Formula, Space group, Case, Functional, Remark, Result
monoclinic La3IrZn3, "C2/m, No. 12", -, r2SCAN meta-GGA, -, nearest neighbours (Ir–Zn) 2.61 Å; nearest neighbours (Zn–Zn) 2.65 Å; nearest neighbours (La–Ir) 2.90 Å; nearest neighbours (La–Zn) 3.13 Å
orthorhombic Ca3MgO4, "Cmmm, No. 65", "N on the O site (NO), site 4h at 0.26 0 0.5, in the growth that favours it most", r²SCAN with HSE06 band edges, further charges may be stable, formation energy with Fermi level in mid gap 0.98 eV
monoclinic Pb2STe, "C2/m, No. 12", -, r²SCAN+rVV10, doubtful: it includes the strain energy of another functional's geometry, energy relative to the P4/mmm structure -54.56 meV/atom
hexagonal Y3CuSiSe7, "P6_3, No. 173", As on the Se site (AsSe), "r²SCAN, against HSE06's band edges", -, "defect's donor level, below the conduction-band bottom 2.26 eV; defect's acceptor level, above the valence-band top 0.64 eV; defect's deepest level, from the nearer band edge 0.64 eV; defect's classical barrier to capture 1.24 eV"
monoclinic Ga2SbTe2Se2, "Cm, No. 8", -, LAK, -, density of states within about 0.4 eV of the Fermi level 0.406 states/eV per atom
GaSb1−xPx (x = 0.622), "F-43m, No. 216", configurationally random alloy, HSE06 hybrid DFT, -, theoretical band gap with spin-orbit coupling 1.41 eV; theoretical gap bowing 2.44 eV; bowing with spin-orbit coupling 2.56 eV
CaAu3Al7, R-3c, -, r2SCAN meta-GGA, -, mean on site force constant (Ca) 76 N/m; mean on site force constant (Au) 139 N/m; mean on site force constant (Al) 101 N/m
Hg2Nb2O7, Fd-3m, -, r2SCAN meta-GGA, -, distance to the next valence band 0.00 eV
rhombohedral In2Al2PSb3, "R3m, No. 160", -, LAK, doubtful: it includes the strain energy of another functional's geometry, energy of formation -0.26 eV/atom
cubic Ta3CoAl2C, "Fd-3m, No. 227", -, r2SCAN meta-GGA, -, states at the Fermi level 0.38 per eV per atom
Pd4CuAs2, P4/mmm, -, r2SCAN meta-GGA, -, nearest neighbours (Pd–As) 2.54 Å; nearest neighbours (Pd–Cu) 2.68 Å
mariinskite (BeCr2O4), -, -, r²SCAN+U, without LO-TO splitting, top optical phonon 911 cm-1
cubic BaBi2, "Fd-3m, No. 227", -, HSE06 hybrid DFT, doubtful, energy relative to the P21/m structure 114.1 meV/atom
hexagonal SrNiO3, "P6_3mc, No. 186", -, r²SCAN+U, -, static permittivity 19.8
orthorhombic PbSn2ZnTe4, "Pmm2, No. 25", at 1.5 GPa, HSE06 hybrid DFT, -, theoretical band gap 0.00 eV
orthorhombic Mn2Co3Ge, "Cmmm, No. 65", -, r²SCAN+SOC, -, spin magnetisation 1.57 T
orthorhombic SrPd2Sn4 (401), "Cmcm, No. 63", -, r²SCAN+rVV10, -, work function 3.81 eV
rhombohedral Ra3Lu4O9, "R-3m, No. 166", -, r2SCAN meta-GGA, -, volume 16.6 Å³/atom
triclinic Fe2Co, "P-1, No. 2", -, r2SCAN meta-GGA, -, volume 11.4 Å³/atom
CeYCl5, P21/m, -, r²SCAN+U shifted to the HSE06 gap, -, theoretical onset above band gap 0.46 eV; onset of direct absorption at 10 per μm 1.50 eV; direct absorption at 589 nm 0.52 per μm; efficiency of an ideal solar cell 0.5 μm thick by direct absorption 17.7 %
BaYIO6, P312, -, r²SCAN+SOC, -, r2SCAN gap with the coupling 3.03 eV
DyPtSb, F-43m, C on Sb's site, HSE06 hybrid DFT, 4f levels left out, transition level above valence band (0/-1) 0.01 eV; transition level below conduction band (0/-1) 0.76 eV
orthorhombic K5(AsO4)F2, "Amm2, No. 38", -, r2SCAN meta-GGA, -, energy of formation -2.20 eV/atom
tetragonal Dy2Pd2Cd, "P4/mbm, No. 127", -, r2SCAN meta-GGA, -, mean on site force constant (Dy) 85 N/m; mean on site force constant (Pd) 68 N/m; mean on site force constant (Cd) 50 N/m